{"formula": "CaPuO4", "sg": "R-3m", "xc": "PBEsol", "conventional cell volume (hexagonal axes, 18 atoms) [Å³]": 220.5, "volume per atom [Å³]": 12.25}
{"formula": "B8NAs4Sb3", "sg": "P3m1", "xc": "PET-OMAD-S (machine-learned potential)", "conventional cell volume (Z = 1) [Å³]": 228.4, "volume per atom [Å³]": 14.28}
{"formula": "ZrIrAs", "sg": "P-6m2", "xc": "PBEsol", "conventional cell volume [Å³]": 48.87, "number of formula units Z": 1}
{"formula": "ordered AlAs0.5Sb0.5", "sg": "P3m1", "xc": "PET-MAD-S 1.6+D3(BJ) (machine-learned potential)", "conventional cell volume [Å³]": 103.2, "number of atoms in the cell": 4, "volume per atom [Å³]": 25.79}
{"formula": "MgZn4S5", "sg": "I-4", "xc": "PBEsol", "conventional cell volume [Å³]": 397.1, "number of formula units Z": 2}
{"formula": "YTi6Ge4", "sg": "R-3m", "xc": "r2SCAN", "conventional cell volume (hexagonal axes, Z = 3) [Å³]": 576.2, "volume per atom [Å³]": 17.46}
{"formula": "SnAsGe2", "sg": "Pmm2", "xc": "MACE-MPA-0 (machine-learned potential)", "conventional cell volume [Å³]": 86.64, "number of formula units Z": 1}
{"formula": "hcp Al", "xc": "r2SCAN", "conventional cell volume [Å³]": 32.04, "number of atoms in the cell": 2, "volume per atom [Å³]": 16.02}
{"formula": "CdCO", "sg": "I212121", "xc": "PBEsol", "conventional cell volume [Å³]": 207.1, "number of atoms in the cell": 12}
{"formula": "Na2ScInBr6", "sg": "C2/m", "xc": "r2SCAN+rVV10", "conventional cell volume [Å³]": 1170, "number of atoms in the cell": 40}
{"formula": "Ta4CuAg2", "sg": "Cmmm", "xc": "EAM (force field)", "conventional cell volume [Å³]": 244.4, "number of atoms in the cell": 14, "volume per atom [Å³]": 17.46}
{"formula": "TaRh2Ga", "sg": "I4/mmm", "xc": "PBEsol", "conventional cell volume (8 atoms) [Å³]": 115.8, "volume per atom [Å³]": 14.47}
{"formula": "CrSb2O6", "sg": "P-3", "xc": "r2SCAN+U", "conventional cell volume (Z = 2) [Å³]": 209.7}
{"formula": "Zr4TaAl", "sg": "Amm2", "xc": "PBEsol", "conventional cell volume [Å³]": 242.2, "number of atoms in the cell": 12}
{"formula": "GaAlSbAs", "sg": "R3m", "xc": "PET-OMat-S (machine-learned potential)", "conventional cell volume (hexagonal axes) [Å³]": 320.3, "number of formula units Z": 3, "volume per atom [Å³]": 26.69}
{"formula": "YBi3O6", "sg": "Ia-3", "xc": "r2SCAN", "conventional cell volume [Å³]": 1321, "number of atoms in the cell": 80, "volume per atom [Å³]": 16.51}
{"formula": "TiO2", "sg": "P63/mmc", "xc": "MACE-MPA-0+D3(BJ) (machine-learned potential)", "conventional cell volume (Z = 4) [Å³]": 296.2}
{"formula": "NaAg3HfS4", "sg": "P-43m", "xc": "r2SCAN", "conventional cell volume [Å³]": 227.8, "number of atoms in the cell": 9}
{"formula": "Sc3CoAl3Si2", "sg": "P-62m", "xc": "PBEsol", "conventional cell volume [Å³]": 145.2, "number of formula units Z": 1, "volume per atom [Å³]": 16.13}
{"formula": "CeMnOTe2", "sg": "C2/m", "xc": "PBEsol", "conventional cell volume (Z = 4) [Å³]": 415.7}
{"formula": "BaMn2(PO4)2", "sg": "R-3", "xc": "r2SCAN+U", "conventional cell volume (hexagonal axes) [Å³]": 494.1, "number of atoms in the cell": 39}
{"formula": "Ba2PbNbO6", "sg": "P4/mmm", "xc": "PBEsol", "conventional cell volume [Å³]": 154.4, "number of formula units Z": 1}
{"formula": "Fe6BSiGe", "sg": "P-6", "xc": "r2SCAN", "conventional cell volume (9 atoms) [Å³]": 99.35}
{"formula": "GeSiTe3", "sg": "R3", "xc": "rev-vdW-DF2", "conventional cell volume (hexagonal axes) [Å³]": 982.5, "number of atoms in the cell": 30}
{"formula": "LaAsO4", "sg": "I41/amd", "xc": "r2SCAN", "conventional cell volume (24 atoms) [Å³]": 359.5, "volume per atom [Å³]": 14.98}
{"formula": "Pb2HgS2Se", "sg": "P-3m1", "xc": "HSE06", "conventional cell volume [Å³]": 152.2, "number of formula units Z": 1, "volume per atom [Å³]": 25.36}
{"formula": "Mg3ZnSe2Te2", "sg": "R3m", "xc": "LDA", "conventional cell volume (hexagonal axes) [Å³]": 671.1, "number of formula units Z": 3, "volume per atom [Å³]": 27.96}
{"formula": "GaSc2N3", "sg": "P-3m1", "xc": "PBE", "conventional cell volume (6 atoms) [Å³]": 65.33, "volume per atom [Å³]": 10.89}
{"formula": "C12H24Br8Fe2N24Zn", "sg": "P-3", "xc": "r2SCAN+rVV10", "conventional cell volume [Å³]": 943.6, "number of formula units Z": 1, "volume per atom [Å³]": 13.29}
{"formula": "PbCdSeTe", "sg": "P3m1", "xc": "PET-OMAD-S (machine-learned potential)", "conventional cell volume (4 atoms) [Å³]": 141.8, "volume per atom [Å³]": 35.44}
{"formula": "LaAlO3", "sg": "I4/mcm", "xc": "PBE", "conventional cell volume (Z = 4) [Å³]": 222.5}
{"formula": "TiTa3N4", "sg": "P-6m2", "xc": "r2SCAN-L", "conventional cell volume (Z = 1) [Å³]": 85.26}